Calculated properties

At the GGA-PBE level, Na3LiFe4S8 [P1] shows a volume of the conventional unit cell of 356.6 Å³ and a number of formula units Z of 1. According to r2SCAN meta-GGA, Th2Ag [I4/mcm] has a unit cell volume (12 atoms) of 336.5 Å³ and a volume per atom of 28.04 Å³. At the GGA-PBEsol level, CoPd3Si8 [Cmmm] shows a unit cell volume (Z = 2) of 357.6 Å³ and a volume per atom of 14.90 Å³. At the r2SCAN meta-GGA level, Ti2GeSi3 [Amm2] shows a unit cell volume of 175.9 Å³ and a number of formula units Z of 2. According to r2SCAN meta-GGA, Nb2MoB6 [R-3m] has a unit-cell volume (hexagonal axes) of 245.1 Å³ and a number of formula units Z of 3. According to r2SCAN+U+rVV10, ZnMn2O6 [P-31m] has a unit cell volume (Z = 1) of 86.85 Å³. According to vdW-DF2, Zn4As [Pm-3m] has a unit cell volume (5 atoms) of 163.1 Å³. At the r2SCAN meta-GGA level, Ga7P2AsSb4 [R3m] shows a cell volume V (hexagonal axes) of 1069 Å³, a number of atoms in the cell of 42 and a volume per atom of 25.45 Å³. At the r2SCAN meta-GGA level, Ga2B [P-1] shows a unit-cell volume (Z = 24) of 1145 Å³. According to GGA-PBE, lithium scandium tetrafluoride [R-3m] has a unit-cell volume (hexagonal axes) of 206.5 Å³ and a number of atoms in the cell of 18. According to HISS, Sn6Si3Ge [R3m] has a volume of the unit cell (hexagonal axes) of 851.8 Å³ and a number of atoms in the cell of 30. At the DFT-LDA level, Zn3SiGe2N6 [C2/m] shows a unit cell volume of 214.9 Å³ and a number of formula units Z of 2.